Formula & Space group & Case & Method & Result \\
\hline
Ta$_3$N$_5$ (001)/ScAlN$_2$ (100) [wurtzite (11-20)] junction & - & - & r2SCAN+rVV10 & ideal work of separation (W$_{sep}$) 2.47 J m-2; shortest nearest-neighbour distance across the interface 1.93 Å; interface dipole Δ 0.761 eV \\
Fe$_3$O$_4$ & Cmcm, no. 63 & u: 5.2, double counting: following, bands: pbesol, kelvin: 600 & PBEsol+DMFT at 600 K with U = 5.2 eV & proportion of states on the magnetic ions at the poorer edge of the DMFT band gap, defined as 0 if the gap is absent or set by a broad band 43 % \\